Within DFT (PBE), orthorhombic BaPbSn2O6 [Amm2] is found to have a unit cell volume (Z = 2) of 290.2 Å³.
Within r2SCAN+rVV10, orthorhombic LiGe3Te4 [Amm2] is found to have a cell volume V of 410.9 Å³, a number of atoms in the cell of 16 and a volume per atom of 25.68 Å³.
Within r2SCAN+rVV10, monoclinic Na3Sb2Br9 [C2] is found to have a unit cell volume of 884.0 Å³ and a number of formula units Z of 2.
trigonal GaAlAsSb [P3m1] was studied in DFT (PBEsol), where its unit cell volume equals 103.4 Å³, its number of formula units Z equals 1 and its volume per atom equals 25.84 Å³.
tetragonal NiCoMn2Se4 [I-4] was studied in DFT (r2SCAN), where its volume of the unit cell (16 atoms) equals 360.2 Å³.
monoclinic Fe5S12 [C2/m] was studied in r2SCAN+rVV10, where its cell volume (Z = 2) equals 480.4 Å³.
Within DFT (r2SCAN), trigonal Nb4CSb2P [P-3m1] is found to have a cell volume V of 139.6 Å³ and a number of formula units Z of 1.
Eu3Pt2Al7 [R-3m] was studied in PBE+U, where its unit-cell volume (hexagonal axes) equals 751.0 Å³ and its number of formula units Z equals 3.
Within SCAN, tetragonal Hf3TiN4 [P4/mmm] is found to have a unit cell volume of 87.82 Å³, a number of formula units Z of 1 and a volume per atom of 10.98 Å³.
monoclinic Ti2Co2NiAl [P2/m] was studied in DFT (r2SCAN), where its unit cell volume equals 75.47 Å³ and its number of formula units Z equals 1.
Within r2SCAN+U, KCoO2 [I-4] is found to have a cell volume of 241.8 Å³, a number of formula units Z of 4 and a volume per atom of 15.11 Å³.
Within DFT (r2SCAN), Sc6AlP2Se3 [C2/m] is found to have a cell volume V of 485.3 Å³ and a number of formula units Z of 2.
Within DFT (r2SCAN), orthorhombic Y3Pt2Ga9 [Immm] is found to have a volume of the unit cell of 512.1 Å³ and a number of atoms in the cell of 28.
orthorhombic Ag2GeS3 [Cmc2_1] was studied in vdW-DF2, where its cell volume V equals 606.2 Å³ and its number of atoms in the cell equals 24.
Within PBEsol+D3(BJ), 4H-silicon carbide is found to have a volume of the unit cell (Z = 4) of 82.47 Å³.
KEr2CuSe4 [Cmcm] was studied in DFT (r2SCAN), where its volume of the conventional unit cell equals 799.7 Å³ and its number of atoms in the cell equals 32.
monoclinic VB2O4 [C2/c] was studied in hybrid DFT (HSE06), where its unit-cell volume (Z = 4) equals 222.9 Å³ and its volume per atom equals 7.960 Å³.
orthorhombic ScIn2S4 [Imma] was studied in SG4, where its volume of the conventional unit cell (Z = 4) equals 636.7 Å³.
tetragonal SnSi2Ge3 [I-4m2] was studied in DFT (PBEsol), where its volume of the conventional unit cell (Z = 2) equals 281.3 Å³ and its volume per atom equals 23.44 Å³.
Within GFN1-xTB (tight binding), tetragonal SnGe3 [P-4m2] is found to have a cell volume of 104.3 Å³ and a number of atoms in the cell of 4.
monoclinic C12H16FeN2O8 [C2/m] was studied in r2SCAN+rVV10, where its unit cell volume (78 atoms) equals 689.5 Å³.
Within hybrid DFT (HSE06), rhombohedral Cr3N2 [R-3m] is found to have a volume of the conventional unit cell (hexagonal axes) of 127.5 Å³, a number of atoms in the cell of 15 and a volume per atom of 8.498 Å³.
anti-Ruddlesden-Popper Ba4Sb2O [I4/mmm] was studied in DFT (r2SCAN), where its unit-cell volume equals 511.0 Å³ and its number of formula units Z equals 2.
tetragonal Sr2BiTaO6 [P4/mmm] was studied in DFT (PBE), where its unit-cell volume equals 156.6 Å³ and its number of formula units Z equals 1.